Computed values

According to DFT (r2SCAN), In4AgCa (No. 63) has a hull distance of 16 meV atom⁻¹, a cohesive energy of 2.74 eV per atom, a Fermi-level density of states of 0.29 per eV per atom, an unrenormalised electronic heat capacity coefficient of 4.08 mJ/(mol K²) and a ρ of 6.79 g/cc.

According to DFT (r2SCAN), Ag3La2 (No. 139) has a hull distance of 47 meV atom⁻¹, a cohesive energy of 3.53 eV per atom, a Fermi-level density of states of 0.76 per eV per atom, an unrenormalised electronic heat capacity coefficient of 8.90 mJ/(mol K²) and a ρ of 7.83 g/cc.

At the r²SCAN+rVV10 level, Mo6CuTe6 (No. 5) shows a hull distance of 0.0 meV atom⁻¹, a cohesive energy of 4.48 eV per atom, a Fermi-level density of states of 0.31 per eV per atom, an unrenormalised electronic heat capacity coefficient of 9.5 mJ/(mol K²), a ρ of 7.27 g/cc and a formation energy E_f calculated with spin–orbit coupling (SOC) of -0.231 eV per atom.

According to DFT (r2SCAN), LaNiPtSn2 (P21/m) has a hull distance of 3 meV atom⁻¹, a cohesive energy of 4.95 eV per atom, a Fermi-level density of states of 0.54 per eV per atom, an unrenormalised electronic heat capacity coefficient of 6.35 mJ/(mol K²), a ρ of 9.70 g/cc and a formation energy E_f calculated with spin–orbit coupling (SOC) of -0.783 eV per atom.